DFT results

PET-OMat-S (machine-learned potential) predicts that PtPdGeSi (space group #6) has a volume of the unit cell of 128.1 Å³ and a number of atoms in the cell of 8.
r2SCAN meta-GGA predicts that TaMoC2 (space group #164) has a unit-cell volume of 44.33 Å³, a number of formula units Z of 1 and a volume per atom of 11.08 Å³.
DFT (PBEsol) predicts that SrLaRh2N2 (space group #115) has a unit cell volume (Z = 1) of 106.8 Å³ and a volume per atom of 17.79 Å³.
DFT-LDA gives Al2PSb (space group #115) a cell volume V of 95.58 Å³, a number of formula units Z of 1 and a volume per atom of 23.89 Å³.
mBEEF predicts that Mn3Ge (space group #221) (remark: doubtful) has a volume of the conventional unit cell (4 atoms) of 48.76 Å³.
DFT (PBEsol) gives Nb2VCu2 (space group #69) (remark: doubtful: it relaxed to a cell whose proportions differ from the given one's by over 8%) a conventional cell volume of 285.7 Å³ and a number of atoms in the cell of 20.
r2SCAN meta-GGA gives ScBe4Al (space group #216) a volume of the conventional unit cell of 277.4 Å³ and a number of formula units Z of 4.
TM gives Ba6SnS8 (space group #225) a unit cell volume (60 atoms) of 1980 Å³.
r2SCAN meta-GGA gives In2BiAs (space group P-4m2) a unit cell volume (Z = 1) of 133.2 Å³.
r2SCAN meta-GGA gives La7O7(O2)4 (space group #8) a unit-cell volume (44 atoms) of 692.6 Å³.
DFT (PBEsol) predicts that LaSnSiSb (space group #47) has a volume of the unit cell (4 atoms) of 97.34 Å³ and a volume per atom of 24.34 Å³.
r2SCAN meta-GGA predicts that Zr3Zn4Se (space group #140) has a volume of the unit cell of 561.9 Å³ and a number of atoms in the cell of 32.
r2SCAN+rVV10 predicts that RbAlGe3O8 (space group #2) has a unit cell volume (52 atoms) of 653.1 Å³.
HSE06 hybrid DFT predicts that Cs2Rb2Ag3AuS2Se2 (space group P1) (remark: doubtful: the cells may differ in a second way, such as a distortion that only some of them made, so their differences needn't come from the stated change) has a unit-cell volume of 469.7 Å³ and a number of formula units Z of 1.
r2SCAN meta-GGA gives Hf2TiN4 (space group #166) a unit cell volume (hexagonal axes) of 239.4 Å³, a number of formula units Z of 3 and a volume per atom of 11.40 Å³.
DFT (PBEsol) predicts that SnGe5S2Te4 (space group Cm) has a unit cell volume (24 atoms) of 595.9 Å³.
HISS predicts that Zr5W2 (space group #166) has a unit cell volume (hexagonal axes, Z = 3) of 440.3 Å³.
r2SCAN meta-GGA gives Cu6NiS7 (space group #156) a cell volume (14 atoms) of 236.5 Å³.
DFT (PBEsol) gives NbPb2 (space group #70) a unit cell volume (48 atoms) of 1133 Å³ and a volume per atom of 23.61 Å³.
DFT-LDA gives AgAl3As2Se2 (space group P-4m2) a unit cell volume (8 atoms) of 183.3 Å³.
PET-OMAD-S (machine-learned potential) gives NaLaS2 (sodium lanthanum disulfide) (space group #141) a unit cell volume (Z = 4) of 398.0 Å³.
MS1 predicts that BaTiN2 (space group #129) has a unit cell volume of 128.5 Å³ and a number of atoms in the cell of 8.
HSEsol predicts that NbAu3 (space group #166) (remark: doubtful: it relaxed to a cell whose proportions differ from the given one's by over 8%) has a unit-cell volume (hexagonal axes, Z = 3) of 208.5 Å³.
DFT (PBEsol) predicts that SrAl6Zn4 (space group P-6m2) has a volume of the conventional unit cell of 194.5 Å³ and a number of atoms in the cell of 11.
DFT (PBEsol) predicts that MgHg3O4 (space group #63) has a unit-cell volume of 509.0 Å³, a number of formula units Z of 4 and a volume per atom of 15.91 Å³.
revTPSS gives CaNi2As2 (space group #139) a unit cell volume of 160.4 Å³ and a number of atoms in the cell of 10.
HSE06 hybrid DFT predicts that Nb2C (niobium subcarbide) (space group #164) has a unit cell volume of 41.69 Å³ and a number of atoms in the cell of 3.
DFT-LDA gives Mo2RhNiAl4 (space group #166) a volume of the unit cell (hexagonal axes) of 321.3 Å³ and a number of formula units Z of 3.
r2SCAN meta-GGA predicts that rocksalt scandium monoantimonide (space group #225) has a volume of the conventional unit cell of 203.5 Å³ and a number of formula units Z of 4.
r2SCAN meta-GGA gives KBiO(SO4) (space group #82) a volume of the conventional unit cell of 1295 Å³ and a number of formula units Z of 8.
r2SCAN+rVV10 gives LiTlIn2 (space group Fm-3m) a cell volume V of 392.6 Å³, a number of formula units Z of 4 and a volume per atom of 24.54 Å³.
r2SCAN+rVV10 predicts that ordered Sr1.5Ca0.5Ni (space group #12) has a conventional cell volume of 822.7 Å³ and a number of atoms in the cell of 24.